According to r²SCAN, BaNd2CuO5 (space group P4/mbm) has a transport spin polarization for the optimal current direction of 0.00 %, a largest altermagnetic band splitting of 0.00 eV, an avg. altermagnetic splitting ΔE_avg of 0.000 eV and a stabilization energy of the best altermagnetic state over the best non-altermagnetic state of -1.5 meV per magnetic atom. At the r²SCAN level, Nd2Cu4PdO8 (space group P4/mmm) shows a transport spin polarization for the optimal current direction of 1 %, a largest altermagnetic band splitting of 0.78 eV, an avg. altermagnetic splitting ΔE_avg of 0.064 eV and a stabilization energy of the best altermagnetic state over the best non-altermagnetic state of 28.7 meV per magnetic atom.